Simulation summary

P-4m2 Ga2AsP (001) [zincblende (100)] on top of I-42d ZnSiAs2 (100), fit 4 was studied in r2SCAN+rVV10, where its closest atomic contact across the interface equals 2.32 angstrom and its interface dipole potential step equals 0.32 eV.
Im-3m Ta (100) on top of P-3m1 La2O3 (0001) was studied in r2SCAN+rVV10, where its minimum distance across the interface d_min equals 2.04 angstrom and its interface dipole barrier equals 1.71 eV.
Within r2SCAN+rVV10, Fm-3m Al (100) on top of I-42d MgGeP2 (110) is found to have a minimum distance across the interface d_min of 2.34 angstrom and an interface dipole barrier of -0.0867 eV.
Within r2SCAN+rVV10, P42/mnm RuO2(110) on R-3m Ca2PI(10-14) is found to have a minimum distance across the interface d_min of 2.19 angstrom and an interface dipole barrier of 2.82 eV.
P63/mmc Cr2AlC (0001) on top of Fddd Sc2S3 (001) was studied in r2SCAN+rVV10, where its minimum distance across the interface d_min equals 2.30 angstrom and its interface dipole barrier equals 0.42 eV.
Within r2SCAN+rVV10, Pm-3m YZn (110) on top of F-43m SiC (110) is found to have a minimum distance across the interface d_min of 2.28 angstrom and an interface dipole barrier of -1.23 eV.
P42/mnm MoO2 (100) on top of P-43m Cu3TaS4 (110), fit 2 was studied in r2SCAN+rVV10, where its minimum distance across the interface d_min equals 1.85 angstrom and its interface dipole barrier equals 1.14 eV.